In₆Ag₁₂Mg [R3̄, #148] was studied in DFT (r2SCAN), where its energy above hull equals 51 meV/atom, its cohesive energy equals 2.69 eV/atom, its states at Fermi level equals 0.32 per eV per atom, its unenhanced Sommerfeld coefficient equals 14.4 mJ/(mol K²) and its density equals 8.77 g/cm³. amorphous Se₀.₅₂Sb₀.₃₁As₀.₁₂Te₀.₀₅ was studied in r2SCAN+rVV10 (remark: a learned potential made the glass), where its vibrational entropy at 300 K equals 5.40 k_B per atom and its zero-point energy equals 22.3 meV/atom. Within PBEsol+DMFT, TiVCN [R3m, #160] (under 7.5 GPa pressure) is found to have an electronic heat capacity coefficient γ of 4.696 mJ/(mol K²). Within DFT (r2SCAN), Ir₃Ni₂Sr [P6/mmm, #191] is found to have an energy above hull of 33 meV/atom, a cohesive energy of 5.58 eV/atom, a states at Fermi level of 0.94 per eV per atom, an unenhanced Sommerfeld coefficient of 13.32 mJ/(mol K²), a density of 13.36 g/cm³ and a formation energy with spin-orbit coupling of -0.179 eV/atom. CuNi₂Y₂ [Immm, #71] was studied in PBEsol+DMFT, where its electronic heat capacity coefficient γ equals 7.610 mJ/(mol K²). Within DFT (r2SCAN), Ti4SnC2As [P-6m2] is found to have an energy above hull of 20 meV/atom, a cohesive energy of 5.93 eV/atom, a states at Fermi level of 0.29 per eV per atom, an unenhanced Sommerfeld coefficient of 5.52 mJ/(mol K²), a density of 6.03 g/cm³ and a formation energy with spin-orbit coupling of -0.914 eV/atom. TaAl₃Ca₃Si₂O₁₄ [P321, #150] was studied in DFT (r2SCAN), where its vibrational entropy (50 K) equals 23 J/(mol K), its vibrational entropy (100 K) equals 92 J/(mol K), its vibrational entropy (200 K) equals 246 J/(mol K), its vibrational entropy (298 K) equals 386 J/(mol K), its vibrational entropy (600 K) equals 706 J/(mol K) and its vibrational entropy (1000 K) equals 978 J/(mol K). Within DFT (r2SCAN), TaZr₂La₃N₆ [C2/m, #12] is found to have an energy above hull of 33 meV/atom, a cohesive energy of 6.63 eV/atom, a states at Fermi level of 0.30 per eV per atom, an unenhanced Sommerfeld coefficient of 8.5 mJ/(mol K²), a density of 8.44 g/cm³ and a formation energy with spin-orbit coupling of -1.643 eV/atom. Within DFT (r2SCAN), Al₄Ag₆Ca [P6̄m2, #187] is found to have an energy above hull of 78 meV/atom, a cohesive energy of 3.18 eV/atom, a states at Fermi level of 0.35 per eV per atom, an unenhanced Sommerfeld coefficient of 9.1 mJ/(mol K²) and a density of 6.46 g/cm³. Within PBEsol+DMFT, Ti₄O₅ [I4/m, #87] (under biaxial strain of +1% in the (100) plane) is found to have an electronic heat capacity coefficient γ of 13.725 mJ/(mol K²). Within DFT (PBEsol), ordered CoSn₀.₂₅Si₁.₇₅ [P4̄3m, #215] is found to have a mean linear thermal expansion coefficient at 300 K of 9.107 10⁻⁶/K, a mean Grüneisen parameter at 300 K of 1.798, a heat capacity at constant pressure at 300 K of 66.72 J/(mol K) and an entropy at 298.15 K of 68.94 J/(mol K). Within PBEsol+DMFT, Bi₂Ti₂MgHf [I4mm, #107] is found to have an electronic heat capacity coefficient γ of 9.030 mJ/(mol K²). CuMgGe [I4/mmm, #139] was studied in DFT (r2SCAN), where its energy above hull equals 35 meV/atom, its cohesive energy equals 3.33 eV/atom, its states at Fermi level equals 0.24 per eV per atom, its unenhanced Sommerfeld coefficient equals 1.68 mJ/(mol K²) and its density equals 5.40 g/cm³. a Co₅Se₈(001) slab [F4̄3m, #216] (9.7 Å slab) was studied in PBEsol+DMFT, where its electronic heat capacity coefficient γ equals 24.50 mJ/(mol K²). AlBa₃S₄Br [Pnma, #62] was studied in r2SCAN+rVV10, where its vibrational entropy (50 K) equals 49.5 J/(mol K), its vibrational entropy (100 K) equals 131.4 J/(mol K), its vibrational entropy (200 K) equals 250.2 J/(mol K), its vibrational entropy (298 K) equals 330.3 J/(mol K), its vibrational entropy (600 K) equals 480.6 J/(mol K) and its vibrational entropy (1000 K) equals 594.0 J/(mol K). ZnO₃H₄ [P1, #1] was studied in a learned potential, harmonic, at constant volume, without any electrons' part, on a structure that the potential relaxed and DFT didn't, where its harmonic heat capacity at 298 K by a learned potential equals 103.2 J/(mol K).